First-principles data

BaIn6Al2 (P4/mmm) was studied in HSE06, where its unit cell volume equals 241.4 Å³ and its number of formula units Z equals 1. Pd₂AuTl₃ (Cmmm) was studied in r2SCAN+rVV10, where its unit cell volume equals 264.7 Å³ and its number of atoms in the cell equals 12. BaCo2Sb2 (Fmmm) was studied in r2SCAN, where its unit cell volume equals 461.0 Å³, its number of formula units Z equals 4 and its volume per atom equals 23.05 Å³. HfGe₂SiO₈ (P2) was studied in PBE, where its unit cell volume equals 117.1 Å³ and its number of formula units Z equals 1.